DFT results

* PbZn3Se2Te2 (Cm): DFT-LDA volume of the unit cell 453.6 Å³, number of atoms in the cell 16, volume per atom 28.35 Å³
* K4Pb2P2BrCl (Immm, #71): r2SCAN meta-GGA (remark: doubtful: the k-mesh, or the interpolation on it, may be too coarse) volume of the unit cell 688.7 Å³, number of formula units Z 2, volume per atom 34.44 Å³
* Ru11Ni (Pmm2, #25): DFT (PBE) volume of the unit cell (Z = 1) 162.8 Å³
* NbMoGe4 (P4/mmm): WC volume of the unit cell 92.79 Å³, number of atoms in the cell 6, volume per atom 15.47 Å³
* CdCl2-type CdBr2 (R-3m): rev-vdW-DF2 volume of the unit cell (hexagonal axes, Z = 3) 267.7 Å³, volume per atom 29.74 Å³
* NbCoAl2 (I-4m2, #119): DFT (PBE) volume of the unit cell 116.1 Å³, number of atoms in the cell 8
* PtGa2Te4 (I4/m, #87): r2SCAN+rVV10 volume of the unit cell 405.9 Å³, number of formula units Z 2, volume per atom 28.99 Å³
* K4Ru2OF10 (I4/mmm): r2SCAN meta-GGA volume of the unit cell (Z = 2) 554.5 Å³
* Na3TaSSe3 (R3m, #160): PET-OMAD-S+D3(BJ) (machine-learned potential) volume of the unit cell (hexagonal axes) 960.6 Å³, number of atoms in the cell 24, volume per atom 40.03 Å³
* Ta2Mo2GeSi (P4mm, #99): r2SCAN-L volume of the unit cell 96.18 Å³, number of formula units Z 1
* Ca2CoTeO6 (P21/c): r2SCAN+rVV10 volume of the unit cell 232.5 Å³, number of formula units Z 2, volume per atom 11.62 Å³
* AuInSSe (Cm, #8): DFT (PBEsol) volume of the unit cell (8 atoms) 207.2 Å³, volume per atom 25.90 Å³
* La3Pt3Si7 (Amm2): r2SCAN meta-GGA volume of the unit cell 497.9 Å³, number of atoms in the cell 26
* Cd4ZrTiO8 (P2221, #17): MACE-MPA-0 (machine-learned potential) volume of the unit cell (28 atoms) 397.1 Å³
* Ag2Cu3 (I4/mmm): PET-OMAD-S (machine-learned potential) volume of the unit cell (Z = 2) 134.9 Å³, volume per atom 13.49 Å³
* Sr2Cu3AgTe4 (C222, #21): optPBE-vdW volume of the unit cell 520.7 Å³, number of formula units Z 2
* Mn2Ir (Cmmm, #65): r2SCAN meta-GGA volume of the unit cell 165.5 Å³, number of atoms in the cell 12
* LaZr2Sn (Cmcm, #63): r2SCAN meta-GGA volume of the unit cell 448.0 Å³, number of atoms in the cell 16
* GdCu2In (Fm-3m, #225): DFT (PBEsol) volume of the unit cell 284.2 Å³, number of atoms in the cell 16
* Ge2TcO6 (P1, #1): r2SCAN meta-GGA volume of the unit cell 356.0 Å³, number of atoms in the cell 36, volume per atom 9.890 Å³
* TiWAl2 (Pmmm, #47): PET-OMat-S (machine-learned potential) volume of the unit cell 62.82 Å³, number of formula units Z 1
* LaAgAs2 (Pnma): r2SCAN meta-GGA volume of the unit cell (Z = 4) 366.2 Å³
* In3P2As (I-4m2, #119): GFN1-xTB (tight binding) volume of the unit cell 324.6 Å³, number of atoms in the cell 12
* CeNb2Sb4 (P4/mmm): r2SCAN+rVV10 volume of the unit cell (Z = 1) 179.6 Å³
* BaLu2Te4 (Pnma, #62): r2SCAN+rVV10 volume of the unit cell 949.2 Å³, number of atoms in the cell 28
* TaReSe4 (P2/m, #10): rev-vdW-DF2 volume of the unit cell (6 atoms) 125.4 Å³, volume per atom 20.90 Å³
* La2Ac3Sb3As (P63/mcm, #193): r2SCAN meta-GGA volume of the unit cell 608.2 Å³, number of atoms in the cell 18
* ZrIrAl5 (P4/mmm, #123): r2SCAN meta-GGA volume of the unit cell 118.9 Å³, number of atoms in the cell 7, volume per atom 16.99 Å³
* Sr2ZnP2 (I4/mmm, #139): r2SCAN meta-GGA volume of the unit cell (Z = 2) 296.9 Å³
* CaPd2Zn2 (I4/mmm, #139): HSE12s volume of the unit cell (Z = 2) 192.2 Å³
* LaRh2Cu3 (P6/mmm): r2SCAN meta-GGA volume of the unit cell 95.88 Å³, number of formula units Z 1
* WRhCu2 (P4/mmm, #123): r2SCAN meta-GGA volume of the unit cell (Z = 1) 53.11 Å³